With r2SCAN meta-GGA, we obtain for Zr4TiAg (P4/mmm) a ρλ figure of merit along the worst transport axis of 16.3 ×10⁻¹⁶ Ω m².
With r2SCAN+rVV10, we obtain for Nb3I7Br (Cm) a conduction-band effective mass along a of 2.9 m₀ and an effective electron mass in the b direction of 3.2 m₀.
Calculations on RbBa2Ta3O10 (P4/mmm) with HSE06 hybrid DFT yield a calculated E_g (direct) of 3.84 eV.
Calculations on Mn3Fe3PtCo (P4mm) (+1.5% biaxial strain in the (001) plane) with SevenNet-l3i5 (machine-learned potential) yield a strain energy of 2.854 meV atom⁻¹ and a direction-averaged in-plane stress σ_ip (positive for tension) of 2.363 GPa.